r2SCAN meta-GGA predicts that Fe₂MnB₄ (Immm) has a unit cell volume (14 atoms) of 110.9 Å³.
MACE-MPA-0 (machine-learned potential) gives chalcopyrite GaCuSe₂ a unit-cell volume (Z = 4) of 363.2 Å³.
r²SCAN+rVV10 predicts that C₁₂H₁₂N₂ (P-1) has a unit-cell volume of 470.1 Å³ and a number of atoms in the cell of 52.
GFN1-xTB (tight binding) gives Al₇As₅Sb₂ (R3m) a unit cell volume (hexagonal axes) of 954.4 Å³ and a number of formula units Z of 3.
DFT (PBE) predicts that MgCd2CoO4 (P3m1) (remark: not the ground state) has a cell volume (8 atoms) of 114.7 Å³.
rVV10 gives C₁₈H₄F₄N₄O₄ (P-1) a cell volume of 369.6 Å³, a number of atoms in the cell of 34 and a volume per atom of 10.87 Å³.
r²SCAN+rVV10 predicts that TaBiTe₂ (P1) has a unit cell volume (Z = 2) of 231.4 Å³ and a volume per atom of 28.93 Å³.
SevenNet-l3i5 (machine-learned potential) gives Bi₂Ir (C2/m) a unit cell volume (Z = 4) of 317.1 Å³.